| compound | symmetry | functional | result |
|---|---|---|---|
| Li4RhAg3 | R-3m | GGA-PBEsol | conventional cell volume (hexagonal axes, Z = 3) 332.2 Å³; volume per atom 13.84 Å³ |
| Au2AgPd2Zn2 | C2/m | PET-OMat-S (machine-learned potential) | conventional cell volume 225.6 Å³; number of atoms in the cell 14 |
| ZnSc2SnN4 | I-4 | PET-MAD-S 1.6+D3(BJ) (machine-learned potential) | conventional cell volume 221.2 Å³; number of formula units Z 2; volume per atom 13.83 Å³ |
| orthorhombic MnPd2Zn | Pmmm, no. 47 | r²SCAN | conventional cell volume (Z = 1) 57.44 Å³ |
| rhombohedral In2Al3AsBi4 | R3m, no. 160 | PET-OMAD-S (machine-learned potential) | conventional cell volume (hexagonal axes, Z = 3) 967.6 Å³ |
| AsCl2F | P21/m | r2SCAN+D4 | conventional cell volume 210.2 Å³; number of formula units Z 2 |
| trigonal PdNiIn3 | P3m1, no. 156 | GGA-PBEsol | conventional cell volume (Z = 1) 92.44 Å³ |
| La2Ni8InGa | P-6m2 | GGA-PBEsol | conventional cell volume (12 atoms) 181.0 Å³ |
| orthorhombic MgMnTeSe | Pmm2, no. 25 | GGA-PBEsol | conventional cell volume (4 atoms) 113.4 Å³ |
| Nb | - | PET-MAD-S 1.6 (machine-learned potential) | conventional cell volume (2 atoms) 36.45 Å³ |
| hexagonal NbP | P-6m2, no. 187 | GGA-PBE | conventional cell volume 32.07 Å³; number of formula units Z 1 |
| cubic K2LiLuCl6 | Fm-3m, no. 225 | r2SCAN+rVV10 | conventional cell volume 1025 Å³; number of formula units Z 4; volume per atom 25.63 Å³ |
| B5PAs3Sb | R3m | GGA-PBEsol | conventional cell volume (hexagonal axes, 30 atoms) 419.3 Å³ |
| orthorhombic Fe3AlO6 | Ima2, no. 46 | r²SCAN | conventional cell volume (80 atoms) 835.2 Å³ |
| monoclinic Ti(SeO3)2 | P21/c, no. 14 | r2SCAN+rVV10 | conventional cell volume (Z = 2) 254.0 Å³ |
| orthorhombic Ti6AlSn | Pmm2, no. 25 | PET-OMAD-S (machine-learned potential) | conventional cell volume (Z = 1) 134.4 Å³; volume per atom 16.81 Å³ |
| monoclinic AuSn4InSb4 | P2, no. 3 | GGA-PBEsol | conventional cell volume 264.4 Å³; number of atoms in the cell 10 |
| monoclinic Cs5SnP3 | C2/m, no. 12 | r²SCAN | conventional cell volume (36 atoms) 1529 Å³ |
| half-Heusler TiCoSb | F-43m | GGA-PBE | conventional cell volume (Z = 4) 204.3 Å³ |
| trigonal ordered ZnSe0.5Te0.5 | P3m1, no. 156 | PBEsol+D3 | conventional cell volume (4 atoms) 97.09 Å³ |
| monoclinic AuScTe3 | C2/m, no. 12 | r2SCAN+rVV10 | conventional cell volume 595.4 Å³; number of formula units Z 4; volume per atom 29.77 Å³ |
| tetragonal AuAlSe2 | P42/m, no. 84 | HSEsol | conventional cell volume (Z = 2) 227.9 Å³; volume per atom 28.49 Å³ |
| cubic Cr4AgCdSe8 | F-43m, no. 216 | optPBE-vdW | conventional cell volume 1273 Å³; number of atoms in the cell 56; volume per atom 22.73 Å³ |
| In4NAs3 | R3m | GGA-PBE | conventional cell volume (hexagonal axes, 24 atoms) 624.9 Å³ |